Simulation summary

TaYO4 (P-4m2, tetragonal) by DFT-LDA -> volume of the unit cell 65.54 Å³, number of formula units Z 1
InAlPSb (Pmm2) by MACE-MPA-0 (machine-learned potential) -> cell volume V (4 atoms) 110.5 Å³, volume per atom 27.62 Å³
Ta2PdSe6 (C2/m, monoclinic) by r2SCAN+rVV10 -> volume of the conventional unit cell (18 atoms) 401.6 Å³
V4Cu5O12 (C2/c) by DFT (PBEsol) (remark: doubtful) -> cell volume V 851.0 Å³, number of formula units Z 4, volume per atom 10.13 Å³
GeTe (P63mc, hexagonal) by r2SCAN+D4 -> unit cell volume 118.6 Å³, number of atoms in the cell 4
IrO2 (P42/mnm, tetragonal) by r2SCAN+D3(BJ) -> unit cell volume (6 atoms) 63.27 Å³
L21 SnTiPd2 by revPBE -> volume of the conventional unit cell 275.5 Å³, number of atoms in the cell 16
Nb2LuK3O8 (P-3m1, trigonal) by r2SCAN meta-GGA -> conventional cell volume (14 atoms) 239.6 Å³